DFT results

## La2CuPtO6 (space group P21/c)
HSE06 results
theoretical least direct gap: 2.21 eV